{"compound": "tetragonal Ba2Sr2Tl", "space_group": "#139", "method": "r²SCAN", "magnetization M [μB per atom]": 0.00}
{"compound": "RbMnAs", "space_group": "P4/nmm", "method": "HSE", "calculated band gap Eg [eV]": 1.71}
{"compound": "cubic Sr", "space_group": "#229", "method": "r²SCAN", "volumetric mass density [g cm⁻³]": 2.61, "decomposition energy (negative if stable) [meV atom⁻¹]": 18, "expt.": "density 2.52 g/cm³ (γ, bcc, high-temperature phase, actual measurement temperature unclear)"}
{"compound": "rhombohedral RbBiSe2", "space_group": "#166", "method": "r2SCAN+rVV10", "static dielectric constant κ": 35.3}
{"compound": "SiO2", "space_group": "I41/amd", "system": "(100) surface, 3.5 Å film", "method": "GGA-PBEsol", "average nearest-neighbour interatomic distance [angstrom]": 1.689, "film thickness (nucleus to nucleus) [angstrom]": 2.238, "closest atom–atom distance [angstrom]": 1.669}
{"compound": "triclinic RbNaPb2Se3", "space_group": "#1", "method": "HSE", "calculated lowest direct bandgap [eV]": 2.04}
{"compound": "tetragonal BaAl4", "space_group": "#139", "system": "(112) surface plane", "method": "GGA-PBE", "surface energy [J/m^2]": 0.72}
{"compound": "cubic LiB", "space_group": "#224", "method": "r²SCAN", "volumetric mass density [g cm⁻³]": 1.53, "decomposition energy (negative if stable) [meV atom⁻¹]": 211, "cohesive energy of the solid [eV per atom]": 3.91}
{"compound": "orthorhombic LaAu", "space_group": "#63", "system": "neutral lanthanum vacancy (VLa), (001)-oriented, in-plane biaxial strain of -0.5%, supercell size 24 atoms", "method": "GGA-PBEsol", "D(E) averaged from about 0.4 eV below to about 0.4 eV above EF [states/eV per atom]": 0.848}
{"compound": "Ge4S2SeTe", "space_group": "Pm", "method": "r²SCAN", "average electron effective mass [m_e]": 0.42}
{"compound": "cubic K2CuAlH6", "space_group": "#225", "method": "r²SCAN", "magnetization M [μB per atom]": 0.00}
{"compound": "tetragonal BeMnCl4", "space_group": "#82", "system": "double counting: following, kelvin: 600", "method": "PBEsol+DMFT at 600 K", "spectral weight on magnetic ions normalised to the total at the poorer edge of the DMFT energy gap, assigned 0 if there is no gap or a broad band sets it [%]": 43, "site-averaged persistent magnetic moment μ_Mn in DMFT [μB]": 4.9}
{"compound": "NbRh2Al", "space_group": "P4/mmm", "method": "GGA-PBEsol", "bulk modulus B0 [GPa]": 232}
{"compound": "Cd2STe", "space_group": "P3m1", "method": "PBE0", "calculated band gap Eg [eV]": 1.40}
{"compound": "tetragonal ThRhGe3", "space_group": "#107", "method": "linear response in PBEsol", "electron-phonon interaction constant λ": 0.34}
{"compound": "Li3AlTeO6", "space_group": "C2", "method": "r²SCAN", "formation energy [eV per atom]": -2.16}